Computed values

tetragonal Ca2Ir3RhSn4 in #115; r2SCAN+SOC; density of states within about 0.4 eV of the Fermi level: 0.466 states/eV per atom